Cu$_{2}$BaS$_{3}$ (Immm, No. 71) by r²SCAN => states at the Fermi level 0.49 per eV per atom
ScY$_{3}$O (Pm-3m, No. 221) by r²SCAN => states at the Fermi level 0.87 per eV per atom
Ga3Al4 (Immm) by r²SCAN => states at the Fermi level 0.37 per eV per atom
NiAuGa (C2/m) by r²SCAN => states at the Fermi level 0.33 per eV per atom
AgSb$_{6}$Te$_{10}$ (R-3m, No. 166) by r2SCAN+rVV10 => states at the Fermi level 0.27 per eV per atom
Ir5CuGa4 (P4/mmm) by r²SCAN => states at the Fermi level 0.26 per eV per atom
La4NiZn (F-43m) by r²SCAN => states at the Fermi level 0.85 per eV per atom
RhCuAgZn (F-43m) by r²SCAN => states at the Fermi level 0.23 per eV per atom
La2RuIr3 (P63/mmc) by r²SCAN => states at the Fermi level 0.53 per eV per atom
InTeSe$_{3}$ (P2$_{1}$/m, No. 11) by r2SCAN+rVV10 => states at the Fermi level 0.10 per eV per atom
HfTi4S8 (R-3m) by r²SCAN => states at the Fermi level 0.49 per eV per atom
Ta$_{3}$HfMg$_{2}$N$_{6}$ (C2/m, No. 12) by r²SCAN => states at the Fermi level 0.25 per eV per atom
Ga$_{5}$Sr$_{6}$ (Immm, No. 71) by r²SCAN => states at the Fermi level 0.41 per eV per atom
Ti$_{3}$Y$_{2}$Si$_{4}$ (P2$_{1}$/c, No. 14) by r²SCAN => states at the Fermi level 0.65 per eV per atom
MnCu$_{3}$NaS$_{4}$ (P-43m, No. 215) by r²SCAN => states at the Fermi level 0.36 per eV per atom
Pb$_{2}$InPt$_{2}$RhCe$_{3}$ (Amm2, No. 38) by r²SCAN => states at the Fermi level 1.08 per eV per atom